NaBiMnCl6 (P-31c) | r2SCAN+U+rVV10 | unit cell volume (Z = 2) 467.3 Å³ | volume per atom 25.96 Å³
tetragonal Ga2Ta2Hf (No. 127) | r²SCAN | volume of the conventional unit cell (Z = 2) 172.0 Å³